{"formula": "yttrium(III) sulfate", "sg": "C2/c, #15", "xc": "r²SCAN", "volume of the unit cell [Å³]": 899.0, "number of atoms in the cell": 68}